## CSe2 (space group P4_2/mnm), under 1.5 GPa
HSE06+D3(BJ) results
me*: 0.68 m_0

## double perovskite Ba2CoWO6
r²SCAN+U results
me*: 2.40 m_0